Computed values

Within DFT-HSE06, ScZr2N3 (Immm) is found to have a density of states within about 0.2 eV of the Fermi energy of 0.215 states/eV per atom.
Within HSE06 with spin–orbit coupling, bismuth selenide (C2/m, monoclinic) is found to have an undoped electrical conductivity over relaxation time at 300 K of 3.7e-05 ×10¹⁸ per Ω m s, an undoped electrical conductivity over relaxation time at 600 K of 0.026 ×10¹⁸ per Ω m s and an undoped electrical conductivity over relaxation time at 900 K of 0.29 ×10¹⁸ per Ω m s.
Within r2SCAN+rVV10, Sb₂Se₂Te (R3m, rhombohedral) is found to have an electron effective mass of 0.38 m_e.
Within DFT-r2SCAN, Ca₂Pt₄SbSi₃ (P4̄m2, tetragonal) is found to have an abs(C_Q) for Sb of 232 MHz and a position of the highest-frequency peak in the antimony NQR spectrum of 69.6 MHz.
Within DFT-r2SCAN, Fe₂GaIr (P4/mmm, tetragonal) is found to have a shear modulus of 79.4 GPa, a tensile modulus of 211 GPa, a Poisson's coefficient ν of 0.33, a crystal density of 11.8 g/cm3, an incompressibility K of 205 GPa and an elastic anisotropy index Aᵁ of 1.1.
β-tin (I4₁/amd, tetragonal) (+1.5% strain along [100], no Poisson relaxation) was studied in WC, where its density of states within about 0.2 eV of the Fermi energy equals 0.494 states/eV per atom and its Fermi velocity averaged over the Fermi surface equals 12.37 10⁵ m/s.
Within SevenNet-0 (machine-learned potential), a (110)-oriented surface of Ga₅Ti₄V (P4/mmm, tetragonal) (film thickness 3.9 Å) is found to have a specific surface energy of 1.6 J/m².
Holes in magnesium niobate (C2/m, monoclinic) was studied in r2SCAN with spin–orbit coupling, where its maximum PF/τ at 300 K equals 29 ×10¹⁰ W/(m K² s), its maximum PF/τ at 600 K equals 44 ×10¹⁰ W/(m K² s) and its maximum PF/τ at 900 K equals 46 ×10¹⁰ W/(m K² s).
Within r2SCAN+rVV10, the (10-2) surface of C6H16Ag2Cl4N2 (P21/c) (ending in 2 H (out of 3 H) over C, H (out of 3 H) and Cl, from the bulk band edges) is found to have an E_vac − E_CBM of 2.7 eV.
Ag₂AlInS₂Se₂ (P1, triclinic) was studied in DFT-HSE06, where its crystal density equals 4.869 g/cm3, its mean nearest-neighbour distance equals 2.401 Å, its unit-cell parameter a equals 5.960 Å, its lattice constant b equals 5.961 Å, its lattice parameter c equals 6.929 Å and its avg. NN distance at the Ag site (4 neighbors) equals 2.630 Å.
Within r2SCAN+U, Br₉Cs₃NaPu₂ (P3̄m1, trigonal) is found to have a shortest Pu–Br bond length of 2.87 Å, a shortest Na–Br bond length of 2.89 Å and a shortest Cs–Br bond length of 4.01 Å.
Within r2SCAN+rVV10, BaSrZr2O6 (I4mm) is found to have a magnetization M of 0.0 μB per atom.
Within DFT-r2SCAN, AlCr₄CuS₈ (F4̄3m, cubic) is found to have a ΔE_f of -1.1 eV/atom.
Within r2SCAN with HSE06 band edges, substitutional Ti on the Ta site in O₂₅Ta₉V (I4̄, tetragonal) (8g site at (0.12, 0.68, 1.0), under growth conditions most favorable to the defect) is found to have a formation energy at the VBM for charge state -1 of 2.78 eV.
LaPTe (Pnma, orthorhombic) was studied in r2SCAN+rVV10, where its P–P nearest-neighbor distance equals 2.47 Å, its shortest La–P bond length equals 3.01 Å and its shortest La–Te bond length equals 3.19 Å.
Within HSE06+D3, Ag₂GaTe₄Tl (I4̄, tetragonal) is found to have a magnetization M of 0.0 μB per atom.